{"compound": "nowackiite (Cu6Zn3As4S12)", "system": "Al_Zn", "method": "DD-RSH-CAM", "remark": "further charges may be stable", "transition level above valence band (+1/-1) [eV]": 1.19, "transition level below conduction band (+1/-1) [eV]": 0.76}
{"compound": "cobalt triphosphide (CoP3)", "space_group": "Im-3", "system": "C_P", "method": "r2SCAN with HSE06 band edges", "transition level above valence band (0/-1) [eV]": 0.01, "transition level below conduction band (0/-1) [eV]": 0.18}
{"compound": "KLi4NbO5", "space_group": "P-1", "system": "Nb_Li, Wyckoff 2i, at 0.39 0.66 0.11 in direct coordinates", "method": "HSE06", "transition level above valence band (+1/0) [eV]": 4.01, "transition level below conduction band (+1/0) [eV]": 1.59, "transition level above valence band (0/-1) [eV]": 4.67, "transition level below conduction band (0/-1) [eV]": 0.93, "transition level above valence band (-1/-2) [eV]": 5.19, "transition level below conduction band (-1/-2) [eV]": 0.41}
{"compound": "quartz (silicon dioxide)", "space_group": "P3_221", "system": "nearest-neighbor S_O–Mg_Si pair", "method": "HSE06", "remark": "Mg_Si–S_O(+3) has rearranged away from the named sites; Mg_Si–S_O(+3) may not be converged; the host may rearrange around Mg_Si–S_O(+3)", "transition level above valence band (+3/+2) [eV]": 0.71, "transition level below conduction band (+3/+2) [eV]": 7.07}
{"compound": "Na2Mg2NiH6", "space_group": "Pnma", "system": "V_Ni", "method": "DD-RSH-CAM", "remark": "further charges may be stable", "transition level above valence band (+2/+1) [eV]": 0.06, "transition level below conduction band (+2/+1) [eV]": 3.29, "transition level above valence band (+1/0) [eV]": 0.94, "transition level below conduction band (+1/0) [eV]": 2.41, "transition level above valence band (0/-2) [eV]": 3.21, "transition level below conduction band (0/-2) [eV]": 0.14}
{"compound": "monoclinic hafnium dioxide", "space_group": "P2_1/c", "system": "nearest-neighbor V_O–Mg_Hf pair", "method": "HSE06", "remark": "the host may rearrange around Mg_Hf–v_O(+2)", "transition level above valence band (+2/0) [eV]": 0.97, "transition level below conduction band (+2/0) [eV]": 4.72}
{"compound": "rhenium(III) iodide (ReI3)", "space_group": "P2_1/m", "system": "O_I, Wyck. 2e, frac. coords [0.46, 0.25, 0.56]", "method": "r2SCAN+rVV10 with HSE06 band edges", "transition level above valence band (0/-1) [eV]": 0.96, "transition level below conduction band (0/-1) [eV]": 0.37}
{"compound": "Sc2TeS2", "space_group": "Immm", "system": "F on Te's site", "method": "DD-RSH-CAM", "remark": "further charges may be stable", "transition level above valence band (+1/0) [eV]": 1.74, "transition level below conduction band (+1/0) [eV]": 0.03}